Crystal; Space group; System; Functional; Remark; Result
RhMn3S6; R-3; -; DFT (r2SCAN); -; S atomic magnetic moment μ(S) 0.00 μB
gallium(III) phosphide; -; migration of the Al interstitial, +1 charge state; DFT (r2SCAN); -; migration energy (Em) for three-dimensional transport 1.33 eV
thallous chromate; C2/m; -; DFT (r2SCAN); -; "n(Tl 6s) per atom summed over filled states 1.8; normalized first moment of the occupied Tl 6s projected density of states about the VBM -2.66 eV; n(Tl 6p) per atom summed over filled states 0.5; normalized first moment of the occupied Tl 6p projected density of states about the VBM -3.23 eV; n(Cr 3d) per atom summed over filled states 3.9; normalized first moment of the occupied Cr 3d projected density of states about the VBM -3.97 eV"
AgZrO5As; C2/c; -; DFT (r2SCAN); "has imaginary modes; without LO-TO splitting"; highest phonon wavenumber at q = 0 (without LO–TO splitting) 904 cm^-1
AcHF4; Cmcm; -; DFT (r2SCAN); -; cell volume per atom 16.0 A^3/atom
CeSrI4; C2/c; -; DFT (r2SCAN); -; ΔEf -1.77 eV/atom
SrNp(PO4)2; Cmce; -; r2SCAN+U; -; "n(Np 6d) per atom summed over filled states 1.4; normalized first moment of the occupied Np 6d projected density of states about the VBM -4.43 eV; n(Np 5f) per atom summed over filled states 3.6; normalized first moment of the occupied Np 5f projected density of states about the VBM -0.81 eV; n(P 3p) per atom summed over filled states 1.0; normalized first moment of the occupied P 3p projected density of states about the VBM -5.37 eV"
Ba2Sb2As; Immm; Mössbauer hyperfine parameters of 121Sb; r2SCAN+rVV10; -; "Sb Mössbauer shift δ (w.r.t. InSb) -0.87 mm/s; eQV_zz(Sb) 17.35 mm/s; Vzz(Sb) -39.6 ×10²¹ V/m²; antimony electric field gradient (EFG) asymmetry parameter 0.70"